DFT results

MACE-MPA-0+D3(BJ) (machine-learned potential) gives C6N6O3 (#176) (at 2 GPa) (remark: doubtful: it relaxed to a cell whose proportions differ from the given one's by over 8%) a lowest zone-centre optic mode frequency (negative when imaginary) of 52.84 cm-1.

HSEsol+SOC predicts that MgHgBeS3 (Imm2) has a lowest zone-centre optic mode frequency (negative when imaginary) of 44.38 cm-1.

PBEsol predicts that Zr4Ni5Ag3Sn4 (P-43m) has a lowest zone-centre optic mode frequency (negative when imaginary) of -36.21 cm-1.

PBEsol gives LaRh2NiB (P4/mmm) a lowest zone-centre optic mode frequency (negative when imaginary) of 79.14 cm-1, an ab-plane electron-phonon resistivity at room temperature of 14.19 μΩ-cm, a phonon-limited resistivity along the c axis at room temperature of 23.61 μΩ-cm, a λep of 0.163 and an electron mean free path (EMFP) at room temperature of 36.44 nm.

r2SCAN predicts that delta′-niobium mononitride (#194) (+1.5% uniaxial strain along [1-100]) has a lowest zone-centre optic mode frequency (negative when imaginary) of 166.0 cm-1.

r2SCAN+rVV10 predicts that SnTiS2Se2 (#156) (at 2 GPa) has a lowest zone-centre optic mode frequency (negative when imaginary) of 20.95 cm-1.

HSE06 predicts that Be3ZnS3Te (#160) has a lowest zone-centre optic mode frequency (negative when imaginary) of 112.7 cm-1.

PBEsol gives In3AlAs2Sb2 (#156) (at 2 GPa) a lowest zone-centre optic mode frequency (negative when imaginary) of 21.78 cm-1.

PBEsol predicts that B-tantalum(V) oxide (#15) (at 6 GPa) has a lowest zone-centre optic mode frequency (negative when imaginary) of 84.00 cm-1, an average electronic part of the relative permittivity of 5.760 and a long-wavelength index of refraction (isotropic average) of 2.400. In experiments on Ta2O5 (phase not stated) at ambient pressure, the electronic permittivity is 4.84 (from refractive index squared) and the refractive index is 2.24 (single crystal, at 514.5 nm).

PBEsol gives MgCdSc8Zr2 (#139) (-0.8% biaxial strain in the (110) plane) a lowest zone-centre optic mode frequency (negative when imaginary) of 70.87 cm-1.

SevenNet-0 (machine-learned potential) predicts that LaYIr4 (F-43m) has a lowest zone-centre optic mode frequency (negative when imaginary) of 40.99 cm-1.

PBEsol gives TlInSeI6 (#82) a lowest zone-centre optic mode frequency (negative when imaginary) of 12.32 cm-1.

r2SCAN gives Li3AgCl4 (#121) a lowest zone-centre optic mode frequency (negative when imaginary) of 54.18 cm-1, an average electronic part of the relative permittivity of 2.672, a long-wavelength index of refraction (isotropic average) of 1.635 and a birefringence Δn (ne − no) of -0.004.

MACE-MPA-0 (machine-learned potential) predicts that Ag2ZnSn (#119) has a lowest zone-centre optic mode frequency (negative when imaginary) of 60.08 cm-1.

PET-OMat-S (machine-learned potential) predicts that BaP2 (#141) (remark: doubtful: it relaxed to a cell whose proportions differ from the given one's by over 8%) has a lowest zone-centre optic mode frequency (negative when imaginary) of 62.67 cm-1.

PBEsol predicts that ordered Sn0.75Ge0.25O2 (#148) has a lowest zone-centre optic mode frequency (negative when imaginary) of 84.52 cm-1, a mean κ_lat (T = 300 K) of 9.404 W/m·K, a phonon thermal conductivity κph in the plane normal to c at room temperature of 9.395 W/m·K, a phonon thermal conductivity along the c-axis at room temperature of 9.423 W/m·K and a lattice thermal conductivity (κxx + κyy + κzz)/3 at room temperature with one isotope per element of 9.609 W/m·K.

HSE06 gives Na3InI2Cl4 (#2) (+3% biaxial strain in the (001) plane, other dimensions held) a lowest zone-centre optic mode frequency (negative when imaginary) of -36.52 cm-1.

r2SCAN gives Ti2Rh2Co3Ni (Fmmm) (-1.2% uniaxial strain along [001]) a lowest zone-centre optic mode frequency (negative when imaginary) of 113.6 cm-1.

PBEsol gives Ba3MoO6 (#12) a lowest zone-centre optic mode frequency (negative when imaginary) of 57.14 cm-1.

PBEsol predicts that Y4S5Te (C2/m) has a lowest zone-centre optic mode frequency (negative when imaginary) of 54.86 cm-1.

HSE06 gives BaSbO3 (#148) (-1.5% biaxial strain in the (11-20) plane) a lowest zone-centre optic mode frequency (negative when imaginary) of 46.54 cm-1.

r2SCAN predicts that FeBi2 (Pnnm) has a lowest zone-centre optic mode frequency (negative when imaginary) of 50.78 cm-1.

r2SCAN predicts that In5AlSb5As (#156) has a lowest zone-centre optic mode frequency (negative when imaginary) of 24.57 cm-1, a mean κ_lat (T = 300 K) of 11.23 W/m·K, a phonon thermal conductivity κph in the plane normal to c at room temperature of 12.36 W/m·K and a lattice thermal conductivity (κxx + κyy + κzz)/3 at room temperature with one isotope per element of 11.30 W/m·K.

HSE06+D3 gives ordered InTe0.5Se0.5 (#8) (+2% uniaxial strain along [010]) a lowest zone-centre optic mode frequency (negative when imaginary) of 60.50 cm-1.

r2SCAN predicts that ordered Ca0.25Sr0.75S (#123) (+1.5% biaxial strain in the (100) plane) has a lowest zone-centre optic mode frequency (negative when imaginary) of 63.91 cm-1, an average electronic part of the relative permittivity of 4.312 and a long-wavelength index of refraction (isotropic average) of 2.076.

r2SCAN+rVV10 predicts that CaSnI4 (#12) has a lowest zone-centre optic mode frequency (negative when imaginary) of 33.90 cm-1.

SevenNet-l3i5 (machine-learned potential) gives Cr2InB2 (#65) (+3% uniaxial strain along [010]) a lowest zone-centre optic mode frequency (negative when imaginary) of 67.14 cm-1.

MACE-MPA-0 (machine-learned potential) gives BeHgMg2Se4 (#160) a lowest zone-centre optic mode frequency (negative when imaginary) of 24.98 cm-1.

MACE-MPA-0 (machine-learned potential) gives Ag2SnSb (Fm-3m) a lowest zone-centre optic mode frequency (negative when imaginary) of 50.49 cm-1.

MACE-MPA-0 (machine-learned potential) gives BeCu2SnTe4 (#82) (-2.4% uniaxial strain along [100], other dimensions held) a lowest zone-centre optic mode frequency (negative when imaginary) of 57.93 cm-1.

MACE-MPA-0 (machine-learned potential) predicts that Rb3CuI2 (#71) (+1% biaxial strain in the (001) plane) has a lowest zone-centre optic mode frequency (negative when imaginary) of 29.67 cm-1.

HSE06 gives MnCo2Al (Fm-3m) (remark: doubtful) a lowest zone-centre optic mode frequency (negative when imaginary) of 181.6 cm-1.